crystal	space group	system	functional	remark	ΔE<sub>f</sub> [eV atom⁻¹]
NiCl2F2	P4/mbm	-	r2SCAN+U+rVV10	-	-1.08
YScCu	P4/nmm	-	optB88-vdW	-	-0.21
GaThTe3	R-3	-	r2SCAN+rVV10	-	-0.90
Bi<sub>2</sub>TeSe<sub>2</sub>	R-3m, no. 166	-	HSE06+D3	-	-0.37
thallium mercury selenide Tl<sub>2</sub>Hg<sub>3</sub>Se<sub>4</sub>	C2/c, no. 15	-	r2SCAN+rVV10	-	-0.33
lanthanum platinum silicide La<sub>3</sub>Pt<sub>3</sub>Si<sub>7</sub>	Amm2, no. 38	-	DFT-r2SCAN	-	-1.01
gallium chromium oxide Ga<sub>2</sub>Cr<sub>4</sub>O<sub>9</sub>	P-3c1, no. 165	-	r2SCAN+U	-	-2.29
IrGa4Al	I4/mcm	-	r2SCAN+rVV10	-	-0.34
Ge<sub>3</sub>As<sub>6</sub>S	C2/m, no. 12	-	r2SCAN+rVV10	-	-0.10
rhombohedral MoFeMn$_2$O$_6$	R3, rhombohedral	-	DFT-HSE06	doubtful: it includes the strain energy of another functional's geometry	-1.75
BeB<sub>2</sub>C<sub>2</sub>	Pnnm, no. 58	-	DFT-HSE06	-	0.00
PrNHCl	Pnma, no. 62	-	rev-vdW-DF2	-	-1.48
nickel lead oxide Ni<sub>2</sub>PbO<sub>4</sub>	Fd-3m, no. 227	-	r2SCAN+rVV10	-	-1.15
Sc<sub>3</sub>BN	R-3m, no. 166	-	DFT-PBEsol	-	-1.09
Lu<sub>2</sub>AsTe	P3m1, no. 156	-	DFT-r2SCAN	-	-1.56
GdZn<sub>2</sub> intermetallic	Imma, no. 74	-	DFT-r2SCAN	-	-0.41
potassium sodium tantalum sulfide KNa<sub>2</sub>TaS<sub>4</sub>	Pmn2<sub>1</sub>, no. 31	-	r2SCAN+rVV10	-	-1.36
Ca<sub>2</sub>MgAg intermetallic	P4/mmm, no. 123	-	DFT-r2SCAN	-	-0.17
NaSr<sub>4</sub>O<sub>4</sub>F	I4/m, no. 87	-	DFT-PBEsol	-	-2.75
sodium platinum telluride Na<sub>2</sub>Pt<sub>3</sub>Te<sub>4</sub>	Fmmm, no. 69	-	DFT-r2SCAN	-	-0.54
TiNiRh<sub>2</sub> intermetallic	P4/mmm, no. 123	without spin polarization	DFT-r2SCAN	-	-0.61
titanium iron germanide TiFe<sub>6</sub>Ge<sub>6</sub>	P6/mmm, no. 191	-	DFT-r2SCAN	-	-0.15
nickel tin germanide NiSnGe	F-43m, no. 216	-	DFT-HSE06	doubtful: it includes the strain energy of another functional's geometry	-0.14
Co<sub>2</sub>Ag intermetallic	P-3m1, no. 164	-	DFT-HSE06	doubtful: it includes the strain energy of another functional's geometry	0.07